{"compound": "Fe3 Sn1", "space_group": "P6_3/mmc, no. 194", "method": "PBEsol+DMFT", "Sommerfeld parameter γ [mJ/(mol K²)]": 146.60}
{"compound": "Fe2CoMn3", "space_group": "P2/m", "method": "PBEsol+DMFT", "remark": "not the ground state", "Sommerfeld parameter γ [mJ/(mol K²)]": 39.078}
{"compound": "Ta2Cr3C2N3", "space_group": "P3m1", "method": "PBEsol+DMFT", "Sommerfeld parameter γ [mJ/(mol K²)]": 8.31}
{"compound": "As5 Sc4 Ti1", "system": "film, in (100) orientation,, t_film ≈ 8 Å, surface ∥ parent {310}_cubic, outermost Sc → Hf", "method": "PBEsol+DMFT", "Sommerfeld parameter γ [mJ/(mol K²)]": 15.07}
{"compound": "C3 Hf1 Mo1 Ta2", "space_group": "Cm, no. 8", "method": "PBEsol+DMFT", "Sommerfeld parameter γ [mJ/(mol K²)]": 2.065}
{"compound": "Mo2 S6 Sn1", "space_group": "P-3m1, no. 164", "system": "at the lattice parameters of Zr2SnS6", "method": "PBEsol+DMFT", "Sommerfeld parameter γ [mJ/(mol K²)]": 26.433}
{"compound": "Hf1 Mg1 Rh1 Ru1", "space_group": "F-43m, no. 216", "method": "PBEsol+DMFT", "Sommerfeld parameter γ [mJ/(mol K²)]": 5.816}
{"compound": "Cr4 Ni5 Rh4", "space_group": "I4/m, no. 87", "method": "PBEsol+DMFT", "Sommerfeld parameter γ [mJ/(mol K²)]": 49.66}
{"compound": "Co1 Ni5", "space_group": "P4/mmm, no. 123", "method": "PBEsol+DMFT", "Sommerfeld parameter γ [mJ/(mol K²)]": 124.56}
{"compound": "Ga2 Mn2 Si1", "space_group": "P-3m1, no. 164", "system": "-1% (0001) biaxial strain", "method": "PBEsol+DMFT", "Sommerfeld parameter γ [mJ/(mol K²)]": 54.10}
{"compound": "HfV2N", "space_group": "P4/nmm", "system": "on the lattice of HfTa2N", "method": "PBEsol+DMFT", "Sommerfeld parameter γ [mJ/(mol K²)]": 31.820}
{"compound": "CoPd2Pt2Ni4", "space_group": "Imm2", "method": "PBEsol+DMFT", "Sommerfeld parameter γ [mJ/(mol K²)]": 153.00}